Computed values

crystal	space group	theory	remark	result
TaPd$_{2}$Al	Cmmm	HSE06	-	cell volume V 120.3 Å³; number of formula units Z 2; volume per atom 15.03 Å³
Al (aluminium)	-	WC	-	unit cell volume (4 atoms) 64.92 Å³; volume per atom 16.23 Å³
Tl$_{2}$LiYI$_{6}$	Fm$\bar{3}$m	r²SCAN	-	cell volume 1638 Å³; number of formula units Z 4
Ge2ON2	Amm2	r²SCAN	-	volume of the unit cell 307.0 Å³; number of formula units Z 4
Hg2STe	R3m	PET-OMAD-S (machine-learned potential)	-	conventional cell volume (hexagonal axes, 12 atoms) 358.3 Å³
Li$_{2}$BaPbF$_{6}$	Fm$\bar{3}$m	r²SCAN	-	unit cell volume (Z = 4) 483.6 Å³; volume per atom 12.09 Å³
LiLuSn	F$\bar{4}$3m	r²SCAN	-	unit cell volume (12 atoms) 326.5 Å³; volume per atom 27.21 Å³
Cr3Ru	P4/mmm	SevenNet-l3i5 (machine-learned potential)	doubtful: it relaxed to a cell whose proportions differ from the given one's by over 8%	volume of the unit cell 49.95 Å³; number of formula units Z 1
Na$_{3}$AgS$_{2}$	Ibam	rev-vdW-DF2	-	unit cell volume 555.1 Å³; number of formula units Z 4
InAl$_{2}$PSb$_{2}$	Cm	SevenNet-0 (machine-learned potential)	-	volume of the unit cell 342.8 Å³; number of formula units Z 2; volume per atom 28.57 Å³
inverse perovskite La$_{3}$SnN	-	r2SCAN+rVV10	-	cell volume (Z = 1) 131.8 Å³; volume per atom 26.36 Å³
Cd$_{3}$HgTe$_{4}$	Cm	Stillinger-Weber (force field)	-	cell volume V 542.6 Å³; number of formula units Z 2